Computed values

According to HSE06, of the electrons alone, at long wavelengths, RaPb2F6 [P-3m1] has a birefringence Δn of 0.008 and a refractive index of 1.649.